Computed values

r²SCAN gives Ta4FeZn (P4/mcc) a cell volume V (12 atoms) of 194.4 Å³.
HSEsol predicts that NiPdZn2As2 (P-4m2) has a cell volume V of 93.66 Å³ and a number of atoms in the cell of 6.
r²SCAN predicts that Mg3Cd2HgSe6 (P3m1) has a cell volume V of 332.2 Å³ and a number of formula units Z of 1.
DFT-LDA gives orthorhombic ordered Mg₀.₆Zn₀.₄ (Immm) a cell volume V of 181.1 Å³, a number of atoms in the cell of 10 and a volume per atom of 18.11 Å³.
GGA-PBE predicts that monoclinic SnGeInSb₃Te₈ (Pm) has a cell volume V of 438.2 Å³ and a number of atoms in the cell of 14.
GGA-PBEsol predicts that monoclinic NaScSi₂O₆ (C2/c) has a cell volume V (40 atoms) of 454.9 Å³.
DFT-LDA gives cubic IrAu (Pm-3m) a cell volume V (2 atoms) of 30.65 Å³.
AM05 gives monoclinic CaCd₂Sb₂ (C2/m) a cell volume V (10 atoms) of 277.3 Å³.
r²SCAN gives orthorhombic Cs₂Pb₂Cl₃IBr₂ (Pmm2) a cell volume V of 407.5 Å³ and a number of atoms in the cell of 10.
GGA-PBEsol predicts that tetragonal BaHo₂PdO₅ (P4/mbm) has a cell volume V of 242.7 Å³ and a number of formula units Z of 2.
PW91 predicts that PbSnS2 (P4/mmm) has a cell volume V of 103.9 Å³ and a number of formula units Z of 1.
GGA-PBEsol predicts that orthorhombic AgAlSe₂ (Amm2) (remark: doubtful: it relaxed to a cell whose proportions differ from the given one's by over 8%) has a cell volume V (Z = 8) of 787.1 Å³ and a volume per atom of 24.60 Å³.
WC predicts that monoclinic Al₆As₄SbP (Cm) has a cell volume V (24 atoms) of 572.3 Å³ and a volume per atom of 23.85 Å³.
DFT-LDA gives SnSiO4 (P321) a cell volume V (12 atoms) of 230.0 Å³ and a volume per atom of 19.17 Å³.
MACE-MPA-0 (machine-learned potential) predicts that trigonal KBa₂Ta₃O₉ (P-3m1) has a cell volume V of 206.9 Å³, a number of atoms in the cell of 15 and a volume per atom of 13.80 Å³.
MACE-MPA-0 (machine-learned potential) predicts that monoclinic Mg₂CdZnO₄ (C2/m) has a cell volume V of 517.0 Å³ and a number of atoms in the cell of 48.
r²SCAN predicts that tetragonal Y₂Ag (P4/mmm) has a cell volume V (Z = 2) of 163.7 Å³ and a volume per atom of 27.29 Å³.
PET-OMat-S (machine-learned potential) predicts that MnFe3Ni8 (Fmmm) has a cell volume V of 537.1 Å³ and a number of atoms in the cell of 48.
GGA-PBEsol predicts that orthorhombic Cd₂HgBeS₄ (Pmm2) has a cell volume V of 173.4 Å³ and a number of atoms in the cell of 8.
GGA-PBEsol gives tetragonal LaIr₄Ge₆ (I-42m) a cell volume V (22 atoms) of 394.9 Å³.
SevenNet-l3i5 (machine-learned potential) predicts that MnPt2CoB2 (Cm) has a cell volume V of 131.7 Å³, a number of atoms in the cell of 12 and a volume per atom of 10.98 Å³.
optB88-vdW gives hexagonal TiMoS₄ (P-6m2) a cell volume V of 113.0 Å³, a number of formula units Z of 1 and a volume per atom of 18.84 Å³.
PET-OMat-S (machine-learned potential) gives rhombohedral ZnSiN₂ (R-3m) a cell volume V (hexagonal axes, Z = 3) of 105.5 Å³.
PET-OMat-S (machine-learned potential) predicts that tetragonal HfZnGa₂ (P4/mmm) has a cell volume V (4 atoms) of 66.87 Å³.